formula, space group, method, result
ZrScN, #187, DFT-r2SCAN, resistivity at 300 K (a) 36 μΩ cm; resistivity at 300 K (c) 160 μΩ cm
cobalt ditelluride, #164, DFT-r2SCAN, resistivity at 300 K (a) 22 μΩ cm; resistivity at 300 K (c) 52 μΩ cm
ErZn2, Imma, DFT-r2SCAN, resistivity at 300 K (a) 22 μΩ cm; resistivity at 300 K (b) 30 μΩ cm; resistivity at 300 K (c) 36 μΩ cm
Au2Y, #139, PBEsol with spin–orbit coupling, resistivity at 300 K (a) 12 μΩ cm; resistivity at 300 K (c) 11 μΩ cm